First-principles data

We ran r2SCAN on monoclinic La$_2$BeO$_4$ (P2$_1$/m, monoclinic) and found that its total magnetic moment per formula unit is 0.00 μB.

We ran r2SCAN on cubic Mn$_2$VGe (Fm$\bar{3}$m, cubic) and found that its net moment per formula unit is 4.94 μB.

When monoclinic FeAg$_2$CuO$_4$ (P2/m, monoclinic) is calculated with HSE06 (remark: doubtful; other calculations of this phase find no net moment), the net magnetic moment is 1.00 μB per formula unit.

We ran PBEsol on FeRu2In (R-3m) and found that its magnetic moment per formula unit is 0.00 μB.

When Rh$_{2}$PrSi$_{2}$ (I4/mmm) is calculated with r2SCAN (remark: other calculations of this phase find no net moment), the net magnetic moment is 2.38 μB per formula unit.

When cubic BaMgTa$_2$O$_6$ (Fm$\bar{3}$m, cubic) is calculated with r2SCAN, the net magnetic moment is 0.00 μB/formula unit.

We ran r2SCAN on cubic TiZn (Fd$\bar{3}$m, cubic) and found that its total spin moment is 1.11 μB per formula unit.

We ran r2SCAN on Ba3SnGe3Se (Fmm2) and found that its net magnetic moment is 0.00 μB per formula unit.